Simulation summary

crystal & symmetry & theory & result \\
\hline
monoclinic copper germanium telluride & Cc & PET-OMAD-S (machine-learned potential) & unit cell volume (Z = 4) 633.5 Å³ \\
monoclinic AuPd2Te4 & C2/m & r2SCAN+rVV10 & cell volume (14 atoms) 340.9 Å³ \\
orthorhombic MgLaCsTe3 & Cmcm & r2SCAN+rVV10 & cell volume 954.2 Å³; number of atoms in the cell 24 \\
tetragonal phosphorus & P42/mnm & rev-vdW-DF2 & volume of the conventional unit cell (4 atoms) 72.27 Å³ \\